r2SCAN, with independent particles predicts that GdTaB4 in P6/mmm has a thin-film extinction coefficient (k) at λ = 365 nm of 2.33 and a film n at 365 nm of 2.66.
r2SCAN+U with the gap of HSE06, with independent particles predicts that CrTiO4(SO4) in P3 has a thin-film extinction coefficient (k) at λ = 365 nm of 0.14 and a film n at 365 nm of 2.65.
r2SCAN, with independent particles gives Ti2ZnB2 in Cmmm a thin-film extinction coefficient (k) at λ = 365 nm of 2.33 and a film n at 365 nm of 2.63.
r2SCAN+rVV10 with the gap of HSE06, with independent particles gives ScMgSbTe in P6_3mc a thin-film extinction coefficient (k) at λ = 365 nm of 2.01 and a film n at 365 nm of 3.97.
r2SCAN with the gap of HSE06, with independent particles predicts that ZrVF6 in Fm-3m has a thin-film extinction coefficient (k) at λ = 365 nm of 0.91 and a film n at 365 nm of 2.08.
r2SCAN, with independent particles gives Ti3Ge in I-4 a thin-film extinction coefficient (k) at λ = 365 nm of 2.51 and a film n at 365 nm of 2.69.
r2SCAN, with independent particles predicts that GdCuSi2 in Cmcm has a thin-film extinction coefficient (k) at λ = 365 nm of 2.72 and a film n at 365 nm of 2.52.
r2SCAN with the gap of HSE06, with independent particles predicts that Bi2ZnO5 in Pbca has a thin-film extinction coefficient (k) at λ = 365 nm of 0.75 and a film n at 365 nm of 2.41.
r2SCAN, with independent particles predicts that CsAu3Pb4 in Cmcm has a thin-film extinction coefficient (k) at λ = 365 nm of 2.54 and a film n at 365 nm of 1.37.
r2SCAN, with independent particles gives Hf4CN in Imma a thin-film extinction coefficient (k) at λ = 365 nm of 1.84 and a film n at 365 nm of 2.05.